DFT results

CrNiPt6 (P4/mmm) | DFT-r2SCAN | mean Bader basin volume (Cr): 9.3 Å³ | mean Bader basin volume (Ni): 10.0 Å³ | mean Bader basin volume (Pt): 16.2 Å³
Ti2NbAl5 (Pmmm) | DFT-r2SCAN | lattice constant a: 3.873 Å | lattice constant b: 4.040 Å | lattice constant c: 8.160 Å | density: 4.208 g/cm³ | mean distance to the nearest neighbour: 2.757 Å
Zn8SnGe3O16 (Cm) | DFT-r2SCAN | volume: 10.8 Å³ per atom
NiVO4 (P2/c) | DFT-PBEsol | volume: 9.1 Å³ per atom